DFT results

Formula, Symmetry, System, Functional, Remark, Solution energy E_sol of the solute [eV], Dopant ΔH_sol at saturation [eV], Solute misfit volume ΔV [Å^3], Binding energy E_bind between a dopant atom and a vacancy [eV]
W24Mo7Ge, "Fm-3m, No. 225", Ge as a dilute alloying solute, r2SCAN, with the Ge on W, 0.71, 1.29, -1.5, 0.46